crystal  space group  case  functional  remark  lattice thermal conductivity along the c axis at 300 K [W/(m K)]
tetragonal AlB₂As₃  I4̄m2, no. 119  pressure: 2.5 GPa  DFT-PBEsol  doubtful: two programs disagree under PBEsol  54.58